First-principles data

r2SCAN+SOC run on CdZnGe2P4 [I-4], electrons finished: highest power factor over relaxation time (300 K) = 16 ×10¹⁰ W/(m K² s), highest power factor over relaxation time (600 K) = 51 ×10¹⁰ W/(m K² s), highest power factor over relaxation time (900 K) = 84 ×10¹⁰ W/(m K² s)
r2SCAN+SOC run on In₂F₃ [C2/m, #12], holes finished: highest power factor over relaxation time (300 K) = 7.0 ×10¹⁰ W/(m K² s), highest power factor over relaxation time (600 K) = 17 ×10¹⁰ W/(m K² s), highest power factor over relaxation time (900 K) = 26 ×10¹⁰ W/(m K² s)
r2SCAN+SOC run on Ag₂Ga₂Se₃S [C2, #5], holes (remark: The undoped crystal's own electrons and holes change the coefficient by 10 μV/K or more up to 10¹⁸ per cm³ at 900 K, and the second set's often at heavier doping and lower temperature too. Those values hang on the gap, and on giving electrons and holes the same relaxation time. r2SCAN usually makes a gap too narrow. HSE06 gives these bands a gap of 1.61 eV) finished: highest power factor over relaxation time (300 K) = 13 ×10¹⁰ W/(m K² s), highest power factor over relaxation time (600 K) = 30 ×10¹⁰ W/(m K² s), highest power factor over relaxation time (900 K) = 41 ×10¹⁰ W/(m K² s)
r2SCAN+SOC run on ordered Hg₀.₅Zn₀.₅Te [Pmn2₁, #31], electrons (remark: The undoped crystal's own electrons and holes change the coefficient by 10 μV/K or more up to 10¹⁸ per cm³ at 900 K, and the second set's often at heavier doping and lower temperature too. Those values hang on the gap, and on giving electrons and holes the same relaxation time. r2SCAN usually makes a gap too narrow. HSE06 gives these bands a gap of 0.69 eV) finished: highest power factor over relaxation time (600 K) = 2.1 ×10¹⁰ W/(m K² s), highest power factor over relaxation time (900 K) = 4.9 ×10¹⁰ W/(m K² s)
r2SCAN+SOC run on Zr(PO4)F [C2/c], electrons finished: highest power factor over relaxation time (300 K) = 13 ×10¹⁰ W/(m K² s), highest power factor over relaxation time (600 K) = 22 ×10¹⁰ W/(m K² s), highest power factor over relaxation time (900 K) = 25 ×10¹⁰ W/(m K² s)
r2SCAN+SOC run on BaZnS₂ [Pnma, #62], holes finished: highest power factor over relaxation time (300 K) = 8.4 ×10¹⁰ W/(m K² s), highest power factor over relaxation time (600 K) = 21 ×10¹⁰ W/(m K² s), highest power factor over relaxation time (900 K) = 33 ×10¹⁰ W/(m K² s)
HSE06+SOC run on SrAg₂GeSe₄ [I222, #23], electrons finished: highest power factor over relaxation time (with a coefficient of at least 100 microvolt per K, 300 K) = 4.4 ×10¹⁰ W/(m K² s), highest power factor over relaxation time (with a coefficient of at least 100 microvolt per K, 600 K) = 13 ×10¹⁰ W/(m K² s), highest power factor over relaxation time (with a coefficient of at least 100 microvolt per K, 900 K) = 38 ×10¹⁰ W/(m K² s)
r2SCAN+SOC run on KTl [P63/mmc], holes (remark: The undoped crystal's own electrons and holes change the coefficient by 10 μV/K or more up to 10²⁰ per cm³ at 300 K, up to 10²⁰ at 600 K and up to 10²⁰ at 900 K, and the second set's often at heavier doping and lower temperature too. Those values, of which some even have their sign reversed, hang on the overlap, and on giving electrons and holes the same relaxation time. r2SCAN can close a real gap) finished: highest power factor over relaxation time (with a coefficient of at least 100 microvolt per K, 600 K) = 25 ×10¹⁰ W/(m K² s)
HSE06+SOC run on TlSn2Br5 [I4/mcm], electrons finished: highest power factor over relaxation time (with a coefficient of at least 100 microvolt per K, 600 K) = 19 ×10¹⁰ W/(m K² s)
r2SCAN+SOC run on Ba₃P₄ [Fdd2, #43], electrons (remark: The undoped crystal's own electrons and holes change the coefficient by 10 μV/K or more up to 10¹⁸ per cm³ at 600 K and up to 10¹⁹ at 900 K, and the second set's often at heavier doping and lower temperature too. Those values hang on the gap, and on giving electrons and holes the same relaxation time. r2SCAN usually makes a gap too narrow. HSE06 gives these bands a gap of 1.09 eV) finished: highest power factor over relaxation time (with a coefficient of at least 100 microvolt per K, 300 K) = 7.2 ×10¹⁰ W/(m K² s)
r2SCAN+SOC run on SrCaSn2Te4 [P2/m], holes finished: highest power factor over relaxation time (with a coefficient of at least 100 microvolt per K, 300 K) = 2.0 ×10¹⁰ W/(m K² s), highest power factor over relaxation time (with a coefficient of at least 100 microvolt per K, 600 K) = 12 ×10¹⁰ W/(m K² s)
r2SCAN+SOC run on Ca2ZnPN [P21/m], holes finished: highest power factor over relaxation time (300 K) = 6.5 ×10¹⁰ W/(m K² s), highest power factor over relaxation time (600 K) = 20 ×10¹⁰ W/(m K² s), highest power factor over relaxation time (900 K) = 33 ×10¹⁰ W/(m K² s)